First-principles data

KBePO4 [#33] | r²SCAN with HSE06 band edges (remark: only lower bounds) | n-type Fermi-level limit below the conduction band edge: 1.63 eV